Computed values

1. tetragonal Ba₂Pt₄Ge₃Bi (P4̄m2): DFT (r2SCAN) mass density 11.1 g/cm3
2. AcCuSO6 (P312): AM05+U net spin moment 0.22 μB per atom
3. monoclinic Ag₂AuAlF₆ (C2/m): DFT (r2SCAN) static k value 7.2
4. monoclinic Hf₃Zr₄Co₂ (C2/m): DFT (r2SCAN) net spin moment 0.00 μB per atom
5. hexagonal Ba₃Pd₂Ga₄ (P6̄m2): DFT (r2SCAN) hyperbolic bandwidth 0.00 eV, avg. Im ε_inter for λ from 800 to 2500 nm 24
6. orthorhombic RhPt₃ (Pmmm): DFT (r2SCAN) mean atomic volume 15.0 Å^3/atom
7. monoclinic GeSb (C2/m): r2SCAN+rVV10 highest phonon frequency ω_max 278 cm⁻¹, first moment of the normalized phonon density of states 145 cm⁻¹, Debye temperature from the mean phonon frequency 278 K, largest gap in the vibrational density of states (VDOS) 23 cm⁻¹, zero-point energy 27.0 meV per atom, mass-specific isochoric heat capacity at 298 K 0.244 kJ/(kg K)
8. tetragonal ScPd₆Sn (P4/mmm): DFT (r2SCAN) N(EF) with SOC 0.31 per eV per atom
9. D0c Pt₃Al, Si_Al center, substituted fraction x = 1/8: rMS-RPBEl electronic density of states near the Fermi level (within about 0.4 eV) 0.480 states/eV per atom
10. trigonal CrPoBr (P3m1): r2SCAN+rVV10 net magnetisation M of the isolated layer 3 μB per formula unit, geometric thickness of one layer (without vdW radii) 3.14 angstrom, relaxation strain of the exfoliated layer -0.2 %, repeat distance per layer in the bulk 6.53 angstrom, d_min (interlayer, atom to atom) 4.05 angstrom
11. orthorhombic BaAl₄S₇ (Pmn2₁): DFT (r2SCAN) G 20.8 GPa, E-modulus 52.1 GPa, Poisson ratio 0.25, mass density 2.82 g/cm3, bulk modulus −V(∂P/∂V) 35.1 GPa, universal anisotropy 0.26
12. tetragonal VPd₁₄Ag (P4/mmm): r2SCAN+SOC orbital magnetic moment of vanadium with spins along c -0.001 μ_B